| Formula | Space group | Case | Functional | Remark | Substitution energy [eV] |
|---|---|---|---|---|---|
| tetragonal SrLa2S2F4 | I4/mmm, no. 139 | point defect Te_S, 1/8 substitution | r2SCAN+D3(BJ) | doubtful: it includes the strain energy of another functional's geometry | 2.1 |
| Pd4AgO8 | C2/m | F substituting for O (site 2 of 3), 1 in 16 | DFT (PBEsol) | - | -1.1 |